compound	symmetry	functional	result
MgSc₂Ir	No. 123	DFT (PBEsol)	unit cell volume (4 atoms) 79.79 Å³; volume per atom 19.95 Å³
CaCu₃O₄	No. 223	r2SCAN+U	unit cell volume (Z = 2) 171.5 Å³
Pr2Ni3Ga	R-3m	DFT (r2SCAN)	unit cell volume (hexagonal axes, Z = 3) 311.2 Å³
Ti₅W₄	No. 164	DFT (r2SCAN)	unit cell volume 145.9 Å³; number of atoms in the cell 9
Na₂MgGeTe₄	No. 82	DFT (r2SCAN)	unit cell volume 563.8 Å³; number of formula units Z 2
TiV3O8	C222	DFT (PBEsol)	unit cell volume 259.2 Å³; number of atoms in the cell 24
NbPtS₂Se₂	No. 6	rev-vdW-DF2	unit cell volume (Z = 1) 122.3 Å³; volume per atom 20.38 Å³
FeCoPdNi	No. 47	MACE-MPA-0 (machine-learned potential)	unit cell volume 50.11 Å³; number of formula units Z 1
Cu₆InGa	No. 25	DFT (r2SCAN)	unit cell volume 104.0 Å³; number of formula units Z 1
BaZnPH	P3m1	AM05	unit cell volume (Z = 1) 76.19 Å³
InGa2As2Sb	Cm	DFT (r2SCAN)	unit cell volume 642.2 Å³; number of formula units Z 4
HfTiNbN₃	No. 44	MACE-MPA-0 (machine-learned potential)	unit cell volume (Z = 2) 129.8 Å³; volume per atom 10.82 Å³